| compound | symmetry | case | method | result |
|---|---|---|---|---|
| BiSbTe3 | R3m | at 600 K | r²SCAN+rVV10 | frequency below which heat is carried (50%) 26 cm-1; frequency below which heat is carried (90%) 85 cm-1 |
| Ba₅SrS₆ | No. 12 | temperature: 300 K | r²SCAN+rVV10 | frequency below which heat is carried (50%) 35 cm-1; frequency below which heat is carried (90%) 86 cm-1 |
| InAlN₂ | No. 33 | temperature: 600 K | r2SCAN | frequency below which heat is carried (50%) 67 cm-1; frequency below which heat is carried (90%) 131 cm-1 |
| CaZnOS | No. 62 | temperature: 300 K | r2SCAN | frequency below which heat is carried (50%) 52 cm-1; frequency below which heat is carried (90%) 154 cm-1 |
| AgAsTeO6 | P-31c | at 300 K | r2SCAN | frequency below which heat is carried (50%) 126 cm-1; frequency below which heat is carried (90%) 328 cm-1 |
| LiCdBO₃ | No. 2 | temperature: 600 K | r2SCAN | frequency below which heat is carried (50%) 52 cm-1; frequency below which heat is carried (90%) 154 cm-1 |
| Pr₃Au₃Sb₄ | No. 220 | temperature: 600 K | r²SCAN+rVV10 | frequency below which heat is carried (50%) 28 cm-1; frequency below which heat is carried (90%) 64 cm-1 |
| AgCrO₂ | No. 13 | temperature: 600 K | r²SCAN+U | frequency below which heat is carried (50%) 134 cm-1; frequency below which heat is carried (90%) 303 cm-1 |
| MgZn₂F₆ | No. 136 | temperature: 300 K | r2SCAN | frequency below which heat is carried (50%) 75 cm-1; frequency below which heat is carried (90%) 199 cm-1 |
| C₂H₆N₄O₄PRb | No. 43 | temperature: 300 K | r²SCAN+rVV10 | frequency below which heat is carried (50%) 43 cm-1 |
| orthorhombic PdSe₂ | - | temperature: 300 K | r²SCAN+rVV10 | frequency below which heat is carried (50%) 45 cm-1; frequency below which heat is carried (90%) 157 cm-1 |
| Li₇VN₄ | No. 137 | temperature: 300 K | r2SCAN | frequency below which heat is carried (50%) 109 cm-1; frequency below which heat is carried (90%) 374 cm-1 |
| TaO2 | I41/a | at 600 K | r2SCAN | frequency below which heat is carried (50%) 65 cm-1; frequency below which heat is carried (90%) 229 cm-1 |
| MgV₂O₆ | No. 15 | temperature: 600 K | r2SCAN | frequency below which heat is carried (50%) 115 cm-1; frequency below which heat is carried (90%) 776 cm-1 |
| CaIn₂O₄ | No. 227 | temperature: 600 K | r2SCAN | frequency below which heat is carried (50%) 50 cm-1; frequency below which heat is carried (90%) 136 cm-1 |
| rhombohedral FeF3 | R-3c | at 300 K | r²SCAN+U | frequency below which heat is carried (50%) 83 cm-1; frequency below which heat is carried (90%) 300 cm-1 |